{"compound": "CsTiF5", "space_group": "Pnma", "method": "r²SCAN", "energy of formation [eV per atom]": -3.62}
{"compound": "Mg7Sr2As6", "space_group": "P-3m1", "method": "r2SCAN+rVV10", "energy of formation [eV per atom]": -1.02}
{"compound": "AgSrP", "space_group": "P-6m2", "method": "r2SCAN+rVV10", "energy of formation [eV per atom]": -0.84}
{"compound": "PbSbF5", "space_group": "Imm2", "method": "r2SCAN+rVV10", "energy of formation [eV per atom]": -2.44}
{"compound": "RuV2", "space_group": "I4/mmm", "method": "r²SCAN", "energy of formation [eV per atom]": -0.38}
{"compound": "BaAgMn2F7", "space_group": "Imma", "method": "PBE+U", "energy of formation [eV per atom]": -2.98}
{"compound": "Na2KBP2", "space_group": "I4/mmm", "method": "r2SCAN+rVV10", "energy of formation [eV per atom]": -0.47}
{"compound": "SnNiHf half-Heusler", "method": "r²SCAN", "energy of formation [eV per atom]": -0.68}